Calculated properties

crystal, space group, case, theory, remark, result
Cd₃PbS₂Se₂, "R3m, rhombohedral", -, PET-OMat-S (machine-learned potential), without LO-TO splitting, highest-frequency Γ mode without LO–TO splitting 247 1/cm
ordered Sr₀.₈Ca₀.₂Te, "I4/mmm, tetragonal", at a temperature of 300 K, r2SCAN+rVV10, -, κ_L along a 8.3 W m-1 K-1; lattice thermal conductivity along the b axis 8.3 W m-1 K-1; LTC along the c-axis 5.5 W m-1 K-1
TiV2Cu, P4mm, -, MS-B86bl, -, theoretical electronic band gap 0.00 eV
Al2AsSe4, P4/nnc, -, r2SCAN+rVV10, -, energy above the convex hull 40 meV atom⁻¹; cohesive energy per atom 3.76 eV atom⁻¹; crystallographic density D_x 4.23 g cm⁻³
InPd₂Zn₂, "P4/mbm, tetragonal", -, DFT-r2SCAN, -, colour parameter L* 80; a* value 2; CIELAB b* 5; C* value in CIELAB color space 6
Al₃CuSc₂ (11-23) surface, "R-3m, rhombohedral", -, DFT-r2SCAN, -, electron work function 3.89 eV
IrPd₂Sc₄Zn, "R-3m, rhombohedral", -, DFT-r2SCAN, -, elastic stiffness C11 183 GPa; elastic stiffness C12 91.7 GPa; elastic stiffness C13 84.6 GPa; elastic stiffness C33 184 GPa; elastic stiffness C44 45.5 GPa; elastic stiffness C14 -4.0 GPa
ordered In₁.₇₅Ga₀.₂₅Bi, "C2/m, monoclinic", -, r2SCAN+rVV10, -, ⟨V_Bader⟩(In) 27.3 Å3; ⟨V_Bader⟩(Ga) 26.6 Å3; ⟨V_Bader⟩(Bi) 35.4 Å3
Ni₂Pd₃Se₅Te₅, "Cm, monoclinic", -, r2SCAN+rVV10, -, theoretical electronic band gap 0.00 eV
Sc5Ir6Al, Immm, -, DFT-r2SCAN, -, maximum ρλ over the transport axes 59.9 ×10⁻¹⁶ Ω m²
I₆Na₂PbSr, "R3, rhombohedral", -, PET-OMat-S (machine-learned potential), -, wavenumber of the lowest-lying optical phonon at the Brillouin zone centre (negative if imaginary) 32.61 1/cm
TiSi₂(010) (Fddd)/GaSe(0001) (P6₃/mmc), -, -, r2SCAN+rVV10, -, shortest nearest-neighbour distance across the interface 3.16 Å; interfacial dipole 0.53 eV
lizardite-1T (H₄Mg₃O₉Si₂), -, -, r2SCAN+rVV10, -, V_zz(Mg) 0.65 ×10²¹ V/m²; quadrupole asymmetry parameter for magnesium 0.56; magnitude of the Mg quadrupole coupling constant 3.12 MHz; frequency of the uppermost Mg NQR line 0.887 MHz; V_zz(Si) -2.04 ×10²¹ V/m²; quadrupole asymmetry parameter for silicon 0.00
AsIMgZn, "R-3m, rhombohedral", -, DFT-r2SCAN, -, bulk modulus K 23 GPa
AlIr₂NiZn₂Zr₃, "Amm2, orthorhombic", -, DFT-r2SCAN, -, d_NN(Ni–Al) 2.41 Å; d_NN(Ni–Zn) 2.48 Å; d_NN(Ir–Al) 2.69 Å; d_NN(Zr–Ir) 2.75 Å
O₁₂Sr₄TaTi₃, "Im-3m, cubic", -, r2SCAN+U, -, magnitude of the Ti quadrupole coupling constant 6.54 MHz; frequency of the uppermost Ti NQR line 1.40 MHz; V_zz(Ta) 0.00 ×10²¹ V/m²
LaPdSi, "I4₁md, tetragonal", -, r2SCAN+rVV10, -, density of electronic states g(E) within roughly 0.2 eV on either side of the Fermi level 0.565 states/eV per atom
BaC₄Mg₃O₁₂, "R32, rhombohedral", "Cl substituting for O (Cl_O), crystallographic site 9e, x/a = 0.87, y/b = 0, z/c = 0.5", r2SCAN with HSE06 band edges, -, "ZPL position for hole capture by a center of charge 0 3.94 eV; d_FC (hole capture, initial charge state 0) 2.54 eV; mean phonon energy ħω for hole capture at q = 0 79 meV; classical barrier for nonradiative hole capture in charge state 0 0.19 eV; PL peak position for radiative hole capture by the 0 charge state 1.40 eV; 300 K emission peak width (FWHM) for capture of a VBM hole by the 0 charge state 1.11 eV"
In₂N₃Y, "P3m1, trigonal", -, DFT-r2SCAN, -, heat of formation -0.69 eV atom⁻¹
Fe₃PbSi₂, "P-6m2, hexagonal", -, DFT-HSE06, -, net spin moment 1.34 μB per atom
tetradymite Bi₂STe₂, -, -, r2SCAN+rVV10 shifted to the HSE06 gap, -, refractive index for 589 nm light polarised normal to the c axis 6.29; index of refraction for c-polarized light (589 nm) 5.28
AuP₂Pd₅, "Immm, orthorhombic", -, DFT-r2SCAN, -, density of electronic states at ε_F 0.39 per eV per atom
CuFe₃Sc₂, "P6₃/mmc, hexagonal", -, DFT-r2SCAN, -, V_zz(Cu) -3.82 ×10²¹ V/m²; quadrupole asymmetry parameter for copper 0.00; magnitude of the Cu quadrupole coupling constant 20.3 MHz; frequency of the uppermost Cu NQR line 10.2 MHz
CuNaTe, "P4/nmm, tetragonal", conduction electrons, HSE06 + SOC, -, Seebeck coefficient S at T = 300 K and doping concentration 1e+18 cm⁻³ -244 uV/K; Seebeck coefficient S at T = 300 K and doping concentration 1e+19 cm⁻³ -90 uV/K; Seebeck coefficient S at T = 300 K and doping concentration 1e+20 cm⁻³ -28 uV/K